Calculated properties

Compound  Space group  Case  Method  Remark  Result
InGa5NPSb4  No. 25  -  DFT-r2SCAN  doubtful: the cell and its end members may not have kept one structure  mixing enthalpy with respect to Pmm2 In6NPSb4 and Pmm2 Ga6NPSb4 -37.88 meV/atom
YPuO5  No. 15  -  r2SCAN shifted to the HSE06 gap  -  refractive index n_c at 589 nm 2.23; refractive index along a* (λ = 589 nm) 2.34; refractive index for 589 nm light polarised parallel to the b-axis 2.47
Ag2NiAl4  No. 166  -  vdW-DF3-opt2  -  calculated bandgap energy 0.00 eV
Sb35Se35Te30 glass  -  -  r2SCAN+rVV10  a learned potential made the glass; this method failed its lab check; its conductivities tend to be low  k_AF (T = 300 K) 0.162 W/m·K; thermal diffusivity α at 300 K 0.132 mm²/s
Ge44Se29Sb14Te13 glass  -  -  r2SCAN+rVV10  a learned potential made the glass; its conductivities tend to be high  k_min(300 K) in the Cahill-Pohl model 0.35 W/m·K; high-T Cahill-Watson-Pohl minimum thermal conductivity 0.36 W/m·K; speed of sound (longitudinal) 2.80 km/s; transverse elastic wave velocity 1.56 km/s
MgHgTe2  R3m  at 300 K  r2SCAN+rVV10  -  upper cut-off frequency enclosing 50% of the integrated spectral thermal conductivity κ(ω) for 100 nm grains 46 cm-1; upper cut-off frequency enclosing 90% of the integrated spectral thermal conductivity κ(ω) for 100 nm grains 72 cm-1
NaSr2CmTi4O12  P-42m  -  DFT-r2SCAN  -  effective mass of conduction electrons within the a–b plane 1.2 m_0; electron effective mass along c 0.52 m_0
CoTi3V2(PO4)6  No. 1  -  r2SCAN+U  -  V_zz(Co) 10.1 ×10²¹ V/m²; quadrupole asymmetry parameter for cobalt 0.32; magnitude of C_Q(Co) 102 MHz; highest Co NQR frequency 21.7 MHz
Au2PdZn  No. 123  -  LAK  -  density of states within about 0.2 eV of the Fermi energy 0.292 states/eV per atom
Mg3PdPt2  No. 65  -  DFT-r2SCAN  -  bulk resistivity times mean free path along the axis where the product is largest 16.5 ×10⁻¹⁶ Ω m²
LaYO2(CN2)  No. 156  temp. 300 K  DFT-r2SCAN  -  lattice thermal conductivity (k_L) 4.9 W/m·K; κ_L (isotopically pure) 4.9 W/m·K; phonon thermal conductivity κ_ph in grains of size 100 nm 4.0 W/m·K; lattice thermal diffusivity 2.4 mm²/s; isochoric heat capacity per unit volume 2.02 MJ/(m³ K); heat-capacity-weighted anharmonic phonon linewidth as a percentage of frequency 3.3
Ba2AgAu3As4  No. 115  -  DFT-r2SCAN  -  shear modulus 26.0 GPa; Young's modulus (Y) 69.8 GPa; negative ratio of transverse to axial strain 0.34; theoretical density 9.09 g/cm3; K 74.1 GPa; A^U 0.41
CaPd2Sn  -  (100) thin film, with a thickness of about 8 Å, orientation given in the ordered crystal's own axes  DFT-HSE06  -  density of states within about 0.2 eV of the Fermi energy 0.439 states/eV per atom
Tl2TcBr5Cl  No. 107  -  r2SCAN+rVV10  -  net spin moment 0.00 μB/atom
GaOsO4  No. 109  -  DFT-r2SCAN  -  theoretical density 8.57 g/cm3; E_hull (compound itself excluded from the hull) 0 meV/atom; atomization energy per atom 5.18 eV per atom
ScPd6Sn  No. 123  -  DFT-r2SCAN  -  plasma energy 3.84 eV; Fermi velocity v_F (rms) 5.68 ×10⁵ m/s; resistivity–mean free path product (ρλ) 21.0 ×10⁻¹⁶ Ω m²; lowest plasma frequency ω_p 3.74 eV; largest principal plasma frequency 4.03 eV; figure of merit ρλ along the optimal transport axis 19.9 ×10⁻¹⁶ Ω m²